r²SCAN gives Cs2RbIrO6 [Fm-3m] a bulk modulus of 39 GPa.

r²SCAN+rVV10 predicts that orthorhombic OsF6 has a hole mass (along c) of 15 m_e and a hole mass (along a) of 33 m_e.

r²SCAN with the gap of HSE06, with independent particles predicts that Ga2In4Sr3As6 [P63mc, #186] has a film's extinction coefficient k at 365 nm of 2.50 and a film's refractive index n at 365 nm of 4.02.

r²SCAN with HSE06 band edges gives Te on Sb's site in Ag2BiSbSe4 [Imma] (in the growth that favours it most) (remark: further charges may be stable) a formation energy with Fermi level in mid gap of 0.38 eV.

r²SCAN gives CoIn5 [I4/mcm] a states at the Fermi level per eV per atom of its element (Co 3d) of 1.02, a states at the Fermi level per eV per atom of its element (In 5s) of 0.089 and a states at the Fermi level per eV per atom of its element (In 5p) of 0.26.

TASK gives W3TaTi2 [P3m1, #156] a density of states within about 0.2 eV of the Fermi level of 0.860 states/eV per atom.

r²SCAN+rVV10 gives Hg4ZnTe5 [R3m] an absorption of a small sphere in water (400 to 700 nm) of 12 μm²/μm³ and an absorption of a small sphere in water (700 to 1350 nm) of 2.1 μm²/μm³.

r²SCAN+rVV10 gives LaMg3As3 [R-3] a rms displacement along one axis at 298 K (La) of 0.086 Å, a rms displacement along one axis at 298 K (Mg) of 0.101 Å and a rms displacement along one axis at 298 K (As) of 0.089 Å.

r²SCAN gives the (116) surface of Co2LaGe2 [I4/mmm, #139] a work function of 3.77 eV.

HSE06 predicts that ZnP2 [P63/mmc, #194] (using the HgP2 cell parameters) (remark: doubtful: it relaxed to a cell whose proportions differ from the given one's by over 8%) has a lowest optical phonon at the zone centre (negative if imaginary) of -39.37 cm⁻¹.

r²SCAN with HSE06 band edges predicts that the Si self-interstitial (Si_{i}) in 2H-SiC (in the growth limit that most favours this defect) has a formation energy with Fermi level in mid gap of 8.37 eV.

HSEsol gives Cd4SSeTe2 [Cm, #8] a bulk modulus of 50 GPa.

r²SCAN+U gives V3TiO8 [Cc, #9] a bulk modulus of 170 GPa.

r²SCAN+U gives Mg3Cr4P6O24 [P-1, #2] an energy of formation of -2.65 eV/atom.

HSE06 predicts that C16H12Cl2O2 [P-1, #2] has a calculated least direct gap of 3.96 eV and a calculated band gap with spin-orbit coupling of 3.89 eV.

r²SCAN gives the (10-10) surface of InSc2N [P63/mmc, #194] a work function of 3.49 eV.